Calculated properties

| Compound | Symmetry | Functional | States at Fermi level with spin-orbit coupling [per eV per atom] | Cohesive energy with spin-orbit coupling [eV/atom] |
|---|---|---|---|---|
| AlMn2Pt5 | No. 55 | r2SCAN | 0.32 | 5.21 |